{"formula": "antiperovskite Sc3InN", "xc": "r²SCAN", "heat capacity at constant pressure at 300 K [J/(mol K)]": 112.0, "specific heat at 300 K [J/(g K)]": 0.425, "electrons part of heat capacity [J/(mol K)]": 1.5}
{"formula": "Rh2As", "sg": "Fm-3m, cubic", "xc": "r²SCAN", "heat capacity at constant pressure at 300 K [J/(mol K)]": 71.7, "specific heat at 300 K [J/(g K)]": 0.255, "electrons part of heat capacity [J/(mol K)]": 0.6}